Calculated properties

MACE-MPA-0 (machine-learned potential) predicts that MnNiRhTa in #119 (remark: not the ground state) has a bulk modulus B<sub>0</sub> of 179 GPa.

r2SCAN gives Ca2AgCuF8 in P-1 a bulk modulus B<sub>0</sub> of 64 GPa.

r2SCAN predicts that MgPt<sub>9</sub>Sc<sub>2</sub> in #123 has a bulk modulus B<sub>0</sub> of 214 GPa.

r2SCAN+U+rVV10 gives BaF<sub>8</sub>MnSn<sub>2</sub> in #2 a bulk modulus B<sub>0</sub> of 34 GPa.

r2SCAN predicts that CaGeNi<sub>2</sub> in #194 has a bulk modulus B<sub>0</sub> of 82 GPa.

r2SCAN gives As<sub>3</sub>PSe<sub>4</sub>Y<sub>8</sub> in #166 a bulk modulus B<sub>0</sub> of 82 GPa.

PBEsol predicts that BiAuOSe in Cmme has a bulk modulus B<sub>0</sub> of 87 GPa.

r2SCAN+U gives ZnMnCr2F8 in C2/m a bulk modulus B<sub>0</sub> of 93 GPa.

HSE06 gives TaGaAl2 in I4/mmm a bulk modulus B<sub>0</sub> of 144 GPa.

r2SCAN gives HfLa<sub>2</sub>P<sub>4</sub>Sc in #10 a bulk modulus B<sub>0</sub> of 98 GPa.

r2SCAN predicts that AlCPa<sub>2</sub> in #194 has a bulk modulus B<sub>0</sub> of 84 GPa.

r2SCAN predicts that ThCr2Si2-type Co<sub>2</sub>LaP<sub>2</sub> has a bulk modulus B<sub>0</sub> of 123 GPa.

r2SCAN predicts that B<sub>8</sub>ClNSc<sub>6</sub> in #160 has a bulk modulus B<sub>0</sub> of 159 GPa.

r2SCAN+U gives MoO(OH) in Pmn21 a bulk modulus B<sub>0</sub> of 159 GPa.

r2SCAN+U predicts that Ba<sub>3</sub>Fe<sub>2</sub>GaO<sub>9</sub> in #164 has a bulk modulus B<sub>0</sub> of 143 GPa.

r2SCAN predicts that Al<sub>4</sub>FeRu<sub>3</sub> in #139 has a bulk modulus B<sub>0</sub> of 195 GPa.

r2SCAN gives GaS<sub>4</sub>Sc<sub>2</sub> in #227 a bulk modulus B<sub>0</sub> of 76 GPa.

r2SCAN+rVV10 predicts that AuBa<sub>8</sub>P<sub>5</sub> in #82 has a bulk modulus B<sub>0</sub> of 35 GPa.

r2SCAN gives Ba<sub>4</sub>Cu<sub>5</sub>FeO<sub>14</sub>Y<sub>2</sub> in #65 a bulk modulus B<sub>0</sub> of 123 GPa.

r2SCAN+U gives AsNiO<sub>4</sub>Rb in #148 a bulk modulus B<sub>0</sub> of 63 GPa.

PBEsol predicts that HfTiOS in P-3m1 has a bulk modulus B<sub>0</sub> of 181 GPa.

r2SCAN+rVV10 predicts that FOSb in #14 has a bulk modulus B<sub>0</sub> of 32 GPa.

r2SCAN gives Al<sub>4</sub>Sc<sub>5</sub>Y in #123 a bulk modulus B<sub>0</sub> of 69 GPa.

PBEsol gives PbPt<sub>2</sub>Sb in #59 a bulk modulus B<sub>0</sub> of 124 GPa.